Calculated properties

Within r2SCAN+rVV10 with HSE06 band edges, P-4m2 Si3Ge(112) [diamond structure (110)] on F-43m AlSb(110) is found to have a valence band offset Ev(Si3Ge) − Ev(AlSb) of 0.511 eV and a conduction band offset Ec(Si3Ge) − Ec(AlSb) of -0.218 eV.
Within r2SCAN+rVV10 with HSE06 band edges, the tetragonal magnesium fluoride (100)/cubic hafnium oxide (111) heterojunction is found to have a valence band offset Ev(MgF2) − Ev(HfO2) of -3.06 eV and a conduction band offset Ec(MgF2) − Ec(HfO2) of 1.14 eV.
Within r2SCAN+rVV10 with HSE06 band edges, the indium monoselenide (0001) (P63/mmc)/α-Li3N(10-10) heterojunction is found to have a valence band offset Ev(InSe) − Ev(Li3N) of -0.85 eV and a conduction band offset Ec(InSe) − Ec(Li3N) of -1.74 eV.
Within r2SCAN+rVV10 with HSE06 band edges, the chalcopyrite CaGeN2(110)/cubic barium fluoride (111) heterojunction is found to have a valence band offset Ev(CaGeN2) − Ev(BaF2) of 4.54 eV and a conduction band offset Ec(CaGeN2) − Ec(BaF2) of -0.283 eV.